{"formula": "Cs4Co3F10", "sg": "P-1", "xc": "r2SCAN+U", "remark": "without LO-TO splitting", "highest zone-center phonon frequency [cm⁻¹]": 484}
{"formula": "amorphous Si0.761B0.239:H (12 at.% H, density 2.285 g/cm³)", "xc": "r2SCAN+rVV10", "remark": "a learned potential made the glass", "Cahill-Pohl minimum thermal conductivity at 300 K [W/(m K)]": 1.2, "Cahill-Pohl minimum thermal conductivity at high temperature [W/(m K)]": 1.5, "longitudinal speed of sound [km/s]": 7.85, "transverse speed of sound [km/s]": 4.46}
{"formula": "Na2SiSe3", "sg": "Cmc21, no. 36", "xc": "SCAN", "remark": "doubtful: the cell isn't fully relaxed", "formation energy [eV per atom]": -0.95}
{"formula": "Cd5TeS4", "sg": "I-4m2, no. 119", "case": "temperature: 300, mass of: Te, mass: 32.1", "xc": "Boltzmann equation in r2SCAN, with Te's mass set to 32.1", "share of the lattice thermal conductivity that is tunnelling between modes at 300 K by the Boltzmann equation in r2SCAN, with one element's mass changed [%]": 2.46, "share of the heat-carrying phonons' scattering that is by four-phonon collisions at 300 K by the Boltzmann equation in r2SCAN, with one element's mass changed [%]": 33.3, "free path beyond which half of the heat is carried at 300 K by the Boltzmann equation in r2SCAN, with one element's mass changed [nm]": 76.3, "lattice thermal conductivity along a at 300 K by the Boltzmann equation in r2SCAN, with one element's mass changed [W/(m K)]": 6.69, "lattice thermal conductivity along b at 300 K by the Boltzmann equation in r2SCAN, with one element's mass changed [W/(m K)]": 6.69, "lattice thermal conductivity along c at 300 K by the Boltzmann equation in r2SCAN, with one element's mass changed [W/(m K)]": 4.77}